Calculations on In4BaTe (Cmcm) with r2SCAN+rVV10 yield a unit cell volume (72 atoms) of 2268 Å³.